DFT results

formula	symmetry	system	method	remark	result	experiment
CaF2	Fm-3m	started as Immm	DFT-PBEsol	-	softest optical mode frequency at q = 0 (negative if unstable) 249.9 1/cm; average linear CTE at 300 K 19.05 ppm/K; thermodynamic Grüneisen parameter γth at 300 K 1.811; CP(T = 300 K) 67.80 J/(mol K); entropy at 298.15 K 69.66 J/(mol K)	linear thermal expansion coefficient 18.9 10⁻⁶/K (fluorite), Grüneisen parameter 1.89 (high-temperature value, thermal expansion), heat capacity 16 cal/(mol K) (273 to 303 K, average over range), standard entropy 68.87 J/(mol K) (fluorite, 298 K)
tetragonal WMo2	No. 139	-	DFT-r2SCAN	-	energy above the hull (EAH) 2 meV/atom; cohesive energy 6.41 eV atom⁻¹; total DOS at the Fermi energy 0.50 per eV per atom; Sommerfeld constant without mass enhancement 3.51 mJ/(mol K²); density 13.22 g cm⁻³; ΔEf with SOC 0.004 eV atom⁻¹	-
melt-quenched amorphous Hf-Al-Ta-O (cation ratio Hf:Al:Ta = 58:25:17)	-	-	r²SCAN+rVV10	a learned potential made the glass	vibrational entropy S_vib at 300 K 2.24 k_B per atom; zero-point vibrational energy 73.6 meV/atom	-
tetragonal Ir2InB2	No. 139	-	DFT-r2SCAN	-	energy above the hull (EAH) 13 meV/atom; cohesive energy 6.04 eV atom⁻¹; total DOS at the Fermi energy 0.34 per eV per atom; Sommerfeld constant without mass enhancement 4.05 mJ/(mol K²); density 13.71 g cm⁻³; ΔEf with SOC -0.223 eV atom⁻¹	-
orthorhombic CrPd6Au5	No. 71	-	DFT-r2SCAN	-	energy above the hull (EAH) 9 meV/atom; cohesive energy 3.90 eV atom⁻¹; total DOS at the Fermi energy 0.68 per eV per atom; Sommerfeld constant without mass enhancement 19.3 mJ/(mol K²); density 14.55 g cm⁻³; ΔEf with SOC -0.137 eV atom⁻¹	-
Hf5NiSb3	P63/mcm	-	DFT-r2SCAN	-	energy above the hull (EAH) 11 meV/atom; cohesive energy 5.48 eV atom⁻¹; total DOS at the Fermi energy 0.60 per eV per atom; Sommerfeld constant without mass enhancement 12.69 mJ/(mol K²); density 12.17 g cm⁻³; ΔEf with SOC -0.583 eV atom⁻¹	-
tetragonal TaRu2Pd	No. 123	-	DFT-r2SCAN	-	energy above the hull (EAH) 51 meV/atom; cohesive energy 6.45 eV atom⁻¹; total DOS at the Fermi energy 0.70 per eV per atom; Sommerfeld constant without mass enhancement 6.56 mJ/(mol K²); density 13.88 g cm⁻³; ΔEf with SOC -0.290 eV atom⁻¹	-
Ni5GaSi	P4/mmm	-	DFT-r2SCAN	-	energy above the hull (EAH) 72 meV/atom; cohesive energy 4.72 eV atom⁻¹; total DOS at the Fermi energy 0.71 per eV per atom; Sommerfeld constant without mass enhancement 11.62 mJ/(mol K²); density 8.06 g cm⁻³	-
monoclinic La3BiO3	No. 12	-	DFT-r2SCAN	-	vibrational entropy S_vib at T = 50 K 31.5 J/(mol K); vibrational entropy S_vib at T = 100 K 85.4 J/(mol K); vibrational entropy S_vib at T = 200 K 170.8 J/(mol K); vibrational entropy S_vib at T = 298 K 231.0 J/(mol K); vibrational entropy S_vib at T = 600 K 346.5 J/(mol K); vibrational entropy S_vib at T = 1000 K 434.7 J/(mol K)	-
orthorhombic Y5In2O2	No. 74	-	r²SCAN, harmonic, at constant volume	-	harmonic vibrational heat capacity at 298 K calculated with r2SCAN 207.9 J/(mol K)	-
rhombohedral Sc8GeP3Te4	No. 166	-	DFT-r2SCAN	-	energy above the hull (EAH) 31 meV/atom; cohesive energy 4.94 eV atom⁻¹; total DOS at the Fermi energy 0.40 per eV per atom; Sommerfeld constant without mass enhancement 15.2 mJ/(mol K²); density 4.83 g cm⁻³; ΔEf with SOC -1.477 eV atom⁻¹	-
monoclinic CoCu5	No. 10	-	PBEsol+DMFT	-	electronic specific heat coefficient 52.338 mJ/(mol K²)	-
tetragonal ZrTiSn	No. 129	-	DFT-r2SCAN	-	energy above the hull (EAH) 0.0 meV/atom; cohesive energy 5.08 eV atom⁻¹; total DOS at the Fermi energy 0.54 per eV per atom; Sommerfeld constant without mass enhancement 3.78 mJ/(mol K²); density 6.76 g cm⁻³; ΔEf with SOC -0.533 eV atom⁻¹	-
ZrTi5N4	C2/m	-	r²SCAN, quasi-harmonic to first order, at constant pressure, with the electrons' part, if any	-	CP (r²SCAN, T = 300 K) 199 J/(mol K)	-
Ca2MnNi4As3	P-4m2	-	DFT-r2SCAN	-	energy above the hull (EAH) 57 meV/atom; cohesive energy 4.12 eV atom⁻¹; total DOS at the Fermi energy 0.54 per eV per atom; Sommerfeld constant without mass enhancement 12.8 mJ/(mol K²); density 6.19 g cm⁻³	-
CsNi2F6	Fd-3m	-	r²SCAN+U	-	heat capacity Cv at 50 K 48.6 J/(mol K); heat capacity Cv at 100 K 103.5 J/(mol K); heat capacity Cv at 200 K 168.3 J/(mol K); heat capacity Cv at 298 K 194.4 J/(mol K); heat capacity Cv at 600 K 216.0 J/(mol K); heat capacity Cv at 1000 K 221.4 J/(mol K)	-